Calculated properties

| Formula | Space group | Case | Method | Remark | Thermopower at 900 K for a doping level of 1e+18 cm⁻³ [μV K⁻¹] | Thermopower at 900 K for a doping level of 1e+19 cm⁻³ [μV K⁻¹] | Thermopower at 900 K for a doping level of 1e+20 cm⁻³ [μV K⁻¹] | Thermopower at 900 K for a doping level of 1e+21 cm⁻³ [μV K⁻¹] |
|---|---|---|---|---|---|---|---|---|
| K₂GeAs₂ | Ibam, #72 | mobile electrons | HSE06+SOC | - | -743 | -545 | -349 | -167 |
| Rb₂PtC₂ | P3̄m1, #164 | valence-band holes | r²SCAN+SOC | The undoped crystal's own electrons and holes change the coefficient by 10 μV/K or more up to 10¹⁹ per cm³ at 900 K, and the second set's often at heavier doping and lower temperature too. Those values hang on the gap, and on giving electrons and holes the same relaxation time. r2SCAN usually makes a gap too narrow. HSE06 gives these bands a gap of 1.49 eV | 276 | 525 | 340 | 134 |
| SrPtSi | P2₁3, #198 | mobile electrons | r²SCAN+SOC | The undoped crystal's own electrons and holes change the coefficient by 10 μV/K or more up to 10²¹ per cm³ at 300 K, up to 10²¹ at 600 K and up to 10²¹ at 900 K, and the second set's often at heavier doping and lower temperature too. Those values, of which some even have their sign reversed, hang on the overlap, and on giving electrons and holes the same relaxation time. HSE06 gives these bands no gap | 20 | 20 | 20 | 19 |
| thallium bismuth ditelluride | R3̄m, #166 | mobile electrons | r²SCAN+SOC | The undoped crystal's own electrons and holes change the coefficient by 10 μV/K or more up to 10¹⁹ per cm³ at 300 K, up to 10¹⁹ at 600 K and up to 10²⁰ at 900 K, and the second set's often at heavier doping and lower temperature too. Those values hang on the gap, and on giving electrons and holes the same relaxation time. r2SCAN usually makes a gap too narrow. HSE06 gives these bands a gap of 0.05 eV | -10 | -37 | -153 | -86 |